DFT results

| Crystal | Space group | Method | Result |
|---|---|---|---|
| B22Br7F2H2N22Sb5 | P1, #1 | r2SCAN+rVV10 | density ρ 3.37 g/cc; formation energy ΔEcp relative to the most competing phases 31 meV per atom; E_coh 5.82 eV per atom |
| ScRuRhSi | F-43m | r²SCAN | shear modulus of elasticity 109 GPa; elastic modulus 279 GPa; Poisson ratio 0.28; density ρ 8.19 g/cc; bulk modulus 213 GPa; Ranganathan–Ostoja-Starzewski anisotropy index 0.16 |
| NaSr3Cl7 | Cmcm | HSE06 | computed band gap 6.03 eV |
| FeNb2S6 | C2/m | r2SCAN+rVV10 | average layer spacing d_avg 5.957 Å |